Crystal & Space group & Case & Theory & Result \\
\hline
Au$_3$B$_2$ & No. 74 & - & PET-OMat-S (machine-learned potential) & lowest optical phonon at the zone centre (negative if imaginary) -39.42 cm⁻¹ \\
Rb2Zn2OSe2 & C2/m & +2% uniaxial strain along [100] & GGA-PBEsol & lowest optical phonon at the zone centre (negative if imaginary) 67.38 cm⁻¹; mean electronic relative permittivity 4.923; long-wavelength refractive index (mean over directions) 2.219 \\
MgSc$_2$SiO$_6$ & No. 187 & - & SevenNet-0 (machine-learned potential) & lowest optical phonon at the zone centre (negative if imaginary) -127.5 cm⁻¹ \\
CdSnS2 & C2/m & +2.4% biaxial strain in the (001) plane, other dimensions held & r²SCAN & lowest optical phonon at the zone centre (negative if imaginary) -62.90 cm⁻¹ \\
RbVF$_6$ & No. 166 & - & r²SCAN & lowest optical phonon at the zone centre (negative if imaginary) -34.93 cm⁻¹ \\
MgHfRuRh & No. 216 & - & HSE & lowest optical phonon at the zone centre (negative if imaginary) 160.7 cm⁻¹ \\
W$_2$B & No. 140 & -0.75% biaxial strain in the (110) plane & GGA-PBEsol & lowest optical phonon at the zone centre (negative if imaginary) -58.01 cm⁻¹ \\
ordered Ge$_{0.4}$Si$_{0.6}$ & No. 8 & - & r²SCAN & lowest optical phonon at the zone centre (negative if imaginary) 86.31 cm⁻¹ \\
Ti$_3$TaCN$_3$ & No. 123 & - & HSE & lowest optical phonon at the zone centre (negative if imaginary) 197.3 cm⁻¹ \\
NbRh$_2$Hg & No. 139 & -2% biaxial strain in the (001) plane & GGA-PBEsol & lowest optical phonon at the zone centre (negative if imaginary) 101.3 cm⁻¹ \\
MnCo$_2$Sn$_3$ & No. 65 & - & PET-OMat-S (machine-learned potential) & lowest optical phonon at the zone centre (negative if imaginary) 73.60 cm⁻¹ \\
PbSnSSe & No. 8 & - & MACE-MPA-0 (machine-learned potential) & lowest optical phonon at the zone centre (negative if imaginary) 34.97 cm⁻¹ \\
ordered Mg$_{0.5}$Hg$_{0.5}$Se & No. 122 & - & DFT-LDA & lowest optical phonon at the zone centre (negative if imaginary) 17.25 cm⁻¹ \\
rutile HfO$_2$ & - & at 2.5 GPa & HSE & lowest optical phonon at the zone centre (negative if imaginary) 100.5 cm⁻¹ \\
GaAl2B2P5 & Imm2 & - & PET-OMAD-S (machine-learned potential) & lowest optical phonon at the zone centre (negative if imaginary) 88.49 cm⁻¹; mean lattice thermal conductivity at 300 K 31.91 W/(m K); mean lattice thermal conductivity at 300 K with a single isotope of each element 32.84 W/(m K) \\
LaLuV$_2$O$_8$ & No. 119 & - & GGA-PBEsol & lowest optical phonon at the zone centre (negative if imaginary) 73.04 cm⁻¹; mean electronic relative permittivity 4.385; long-wavelength refractive index (mean over directions) 2.094; birefringence (extraordinary less ordinary index) 0.209 \\